Simulation summary

## ordered Mg$_{0.5}$Cd$_{0.5}$Te$_{0.75}$Se$_{0.25}$ [C2]
a photovoltaic cell's simulation (drift-diffusion, with HSE06's gap and AMSET on r2SCAN's bands) results
power conversion efficiency under lamp illumination: 13.5 %
FF under lamp light: 82 %
J$_{sc}$/P$_{in}$ under the lamp: 142 mA/W
open-circuit voltage (V$_{OC}$) under the lamp: 1.16 V